First-principles data

compound & symmetry & theory & result \\
\hline
ordered AlP₀.₅As₀.₅ & P3m1 & HSE & cell volume V (12 atoms) 260.4 Å³ \\
Al1 As2 Ga1 Pt10 & I4/mmm & SevenNet-l3i5 (machine-learned potential) & conventional cell volume 452.0 Å³; number of formula units Z 2 \\
Al1 Ga1 In2 N4 & Pm & LDA & cell volume (8 atoms) 103.4 Å³ \\
Ag1 Zn5 & P4/mmm & HSE12s & unit cell volume (Z = 1) 93.77 Å³; volume per atom 15.63 Å³ \\
Pt5 W1 & P4/mmm & MACE-MPA-0 (machine-learned potential) & unit cell volume 94.27 Å³; number of atoms in the cell 6; volume per atom 15.71 Å³ \\
beta-strontium bromide & - & SCAN & unit cell volume 397.6 Å³; number of formula units Z 4 \\
Rb1 S2 Sc1 & R-3m & r²SCAN & unit cell volume (hexagonal axes) 292.1 Å³; number of atoms in the cell 12; volume per atom 24.34 Å³ \\
Ag1 S4 Y1 Zr1 & Imma & SCAN & volume of the conventional unit cell 657.5 Å³; number of atoms in the cell 28 \\
H6 Hf1 Pb1 & C2/m & PET-OMAD-S (machine-learned potential) & unit cell volume 137.4 Å³; number of atoms in the cell 16 \\
H2 Lu2 Se1 Te1 & P-6m2 & PET-OMat-S (machine-learned potential) & unit-cell volume (6 atoms) 102.0 Å³ \\
SrMgHg2In2 & P-3m1 & WC & unit cell volume (6 atoms) 153.0 Å³; volume per atom 25.51 Å³ \\
Y3CuNi2 & P4/mmm & GGA-PBEsol & unit cell volume (Z = 1) 114.2 Å³ \\